DFT results

According to r2SCAN meta-GGA, Cu8Ge3 (C2/m, No. 12) has a number of 3d electrons per copper atom in filled states of 9.7, an occupied Cu 3d band center relative to the Fermi level of -3.53 eV, a number of 4s electrons per germanium atom in filled states of 1.6, an occupied Ge 4s band center relative to the Fermi level of -9.09 eV, a number of 4p electrons per germanium atom in filled states of 3.4 and an occupied Ge 4p band center relative to the Fermi level of -4.41 eV. At the r2SCAN meta-GGA level, Sc5NiAl4 (P4/mmm, No. 123) shows a number of 3d electrons per scandium atom in filled states of 2.0, an occupied Sc 3d band center relative to the Fermi level of -1.92 eV, a number of 3d electrons per nickel atom in filled states of 8.8, an occupied Ni 3d band center relative to the Fermi level of -2.08 eV, a number of 3p electrons per aluminum atom in filled states of 2.4 and an occupied Al 3p band center relative to the Fermi level of -2.68 eV. According to r2SCAN meta-GGA, Cu8Ga2Si (C2/m, No. 12) has a number of 3d electrons per copper atom in filled states of 9.7, an occupied Cu 3d band center relative to the Fermi level of -3.58 eV, a number of 4s electrons per gallium atom in filled states of 1.3, an occupied Ga 4s band center relative to the Fermi level of -7.34 eV, a number of 4p electrons per gallium atom in filled states of 2.8 and an occupied Ga 4p band center relative to the Fermi level of -4.33 eV. At the r2SCAN meta-GGA level, Li4NiCuGa2 (P-4m2, No. 115) shows a number of 4p electrons per gallium atom in filled states of 3.0 and an occupied Ga 4p band center relative to the Fermi level of -2.26 eV. According to r2SCAN meta-GGA, Ca3ScTa3N8 (R-3m, No. 166) has a number of 3d electrons per scandium atom in filled states of 1.4, a normalized first moment of the occupied Sc 3d projected density of states about the VBM of -2.66 eV, a number of 5d electrons per tantalum atom in filled states of 2.7, a normalized first moment of the occupied Ta 5d projected density of states about the VBM of -3.90 eV, a number of 2p electrons per nitrogen atom in filled states of 4.3 and a normalized first moment of the occupied N 2p projected density of states about the VBM of -2.83 eV. According to r2SCAN+rVV10, C10H8Cl2CuN2 (C2/c, No. 15) has a number of 2p electrons per carbon atom in filled states of 2.6, a normalized first moment of the occupied C 2p projected density of states about the VBM of -5.36 eV, a number of 3p electrons per chlorine atom in filled states of 5.6 and a normalized first moment of the occupied Cl 3p projected density of states about the VBM of -1.83 eV. According to r2SCAN meta-GGA, Hf6Ga2B (P-62m, No. 189) has a number of 5d electrons per hafnium atom in filled states of 3.0, an occupied Hf 5d band center relative to the Fermi level of -1.56 eV, a number of 4s electrons per gallium atom in filled states of 1.1, an occupied Ga 4s band center relative to the Fermi level of -6.55 eV, a number of 4p electrons per gallium atom in filled states of 2.5 and an occupied Ga 4p band center relative to the Fermi level of -2.22 eV. At the r2SCAN meta-GGA level, CoPd2Ag (P4/mmm, No. 123) shows a number of 3d electrons per cobalt atom in filled states of 7.5, an occupied Co 3d band center relative to the Fermi level of -2.99 eV, a number of 4d electrons per palladium atom in filled states of 9.4, an occupied Pd 4d band center relative to the Fermi level of -2.90 eV, a number of 4d electrons per silver atom in filled states of 9.9 and an occupied Ag 4d band center relative to the Fermi level of -4.49 eV. According to r2SCAN meta-GGA, MgZrAu2 (P4/mmm) has a number of 4d electrons per zirconium atom in filled states of 3.2, an occupied Zr 4d band center relative to the Fermi level of -2.36 eV, a number of 5d electrons per gold atom in filled states of 9.7 and an occupied Au 5d band center relative to the Fermi level of -5.14 eV. At the r2SCAN meta-GGA level, La3AuC (C2/m, No. 12) shows a number of 5d electrons per lanthanum atom in filled states of 2.1, a number of 4f electrons per lanthanum atom in filled states of 0.2, an occupied La 4f band center relative to the Fermi level of -1.65 eV, a number of 5d electrons per gold atom in filled states of 9.6, an occupied Au 5d band center relative to the Fermi level of -4.88 eV and a number of 2p electrons per carbon atom in filled states of 3.1. At the r2SCAN meta-GGA level, CoGe13Si17P (Pm) shows a number of 3p electrons per silicon atom in filled states of 2.7, an occupied Si 3p band center relative to the Fermi level of -3.96 eV, a number of 3p electrons per phosphorus atom in filled states of 3.6 and an occupied P 3p band center relative to the Fermi level of -4.27 eV. At the r2SCAN+U+rVV10 level, CsNiRhBr6 (P312, No. 149) shows a number of 4p electrons per bromine atom in filled states of 5.4 and a normalized first moment of the occupied Br 4p projected density of states about the VBM of -2.21 eV. At the r2SCAN meta-GGA level, ScIr2Al (P4/mmm, No. 123) shows a number of 3d electrons per scandium atom in filled states of 1.9, an occupied Sc 3d band center relative to the Fermi level of -3.52 eV, a number of 5d electrons per iridium atom in filled states of 8.1, an occupied Ir 5d band center relative to the Fermi level of -3.43 eV, a number of 3p electrons per aluminum atom in filled states of 2.3 and an occupied Al 3p band center relative to the Fermi level of -4.40 eV. According to r2SCAN meta-GGA, CaLa2IrO6 (P21/c, No. 14) has a number of 2p electrons per oxygen atom in filled states of 4.9 and a normalized first moment of the occupied O 2p projected density of states about the VBM of -3.67 eV. At the r2SCAN meta-GGA level, ScGeSe (P4/nmm, No. 129) shows a number of 3d electrons per scandium atom in filled states of 1.8, a number of 4s electrons per germanium atom in filled states of 1.4, an occupied Ge 4s band center relative to the Fermi level of -8.23 eV, a number of 4p electrons per germanium atom in filled states of 2.8, a number of 4p electrons per selenium atom in filled states of 4.7 and an occupied Se 4p band center relative to the Fermi level of -3.12 eV. According to r2SCAN meta-GGA, La3RuAu2 (Cmmm, No. 65) has a number of 5d electrons per lanthanum atom in filled states of 2.2, an occupied La 5d band center relative to the Fermi level of -2.38 eV, a number of 4f electrons per lanthanum atom in filled states of 0.2, an occupied La 4f band center relative to the Fermi level of -1.90 eV, a number of 4d electrons per ruthenium atom in filled states of 7.4 and an occupied Ru 4d band center relative to the Fermi level of -1.74 eV. At the r2SCAN+rVV10 level, C8H6N4OS (P-1) shows a number of 2p electrons per nitrogen atom in filled states of 3.5, a normalized first moment of the occupied N 2p projected density of states about the VBM of -4.05 eV, a number of 3p electrons per sulfur atom in filled states of 2.7 and a normalized first moment of the occupied S 3p projected density of states about the VBM of -4.99 eV. According to r2SCAN meta-GGA, Ba2CaAu3Sn4 (P-4m2, No. 115) has a number of 5p electrons per barium atom in filled states of 6.0, an occupied Ba 5p band center relative to the Fermi level of -13.66 eV, a number of 5d electrons per gold atom in filled states of 9.7, an occupied Au 5d band center relative to the Fermi level of -4.60 eV, a number of 5s electrons per tin atom in filled states of 1.7 and an occupied Sn 5s band center relative to the Fermi level of -7.00 eV. According to r2SCAN meta-GGA, La2Rh2Sn (C2/c, No. 15) has a number of 5s electrons per tin atom in filled states of 1.3, an occupied Sn 5s band center relative to the Fermi level of -7.89 eV, a number of 5p electrons per tin atom in filled states of 2.7 and an occupied Sn 5p band center relative to the Fermi level of -2.72 eV. According to r2SCAN meta-GGA, La3Ru3Zn8 (Immm) has a number of 3d electrons per zinc atom in filled states of 10 and an occupied Zn 3d band center relative to the Fermi level of -7.30 eV. According to r2SCAN meta-GGA, Li5SbO5 (C2/m, No. 12) has a number of 5s electrons per antimony atom in filled states of 0.7, a normalized first moment of the occupied Sb 5s projected density of states about the VBM of -7.50 eV, a number of 5p electrons per antimony atom in filled states of 1.1, a normalized first moment of the occupied Sb 5p projected density of states about the VBM of -4.23 eV, a number of 2p electrons per oxygen atom in filled states of 5.3 and a normalized first moment of the occupied O 2p projected density of states about the VBM of -1.83 eV. According to r2SCAN meta-GGA, Au5In2Al (Cm, No. 8) has a number of 3p electrons per aluminum atom in filled states of 2.2 and an occupied Al 3p band center relative to the Fermi level of -4.22 eV. According to r2SCAN meta-GGA, Ba2Pt3AgZn4 (P-4m2, No. 115) has a number of 5p electrons per barium atom in filled states of 6.0, an occupied Ba 5p band center relative to the Fermi level of -13.49 eV, a number of 5d electrons per platinum atom in filled states of 9.5, an occupied Pt 5d band center relative to the Fermi level of -2.92 eV, a number of 4d electrons per silver atom in filled states of 9.9 and an occupied Ag 4d band center relative to the Fermi level of -5.29 eV. According to r2SCAN meta-GGA, Sr5MgAg2 (I4/mcm) has a number of 4d electrons per silver atom in filled states of 9.9 and an occupied Ag 4d band center relative to the Fermi level of -5.00 eV.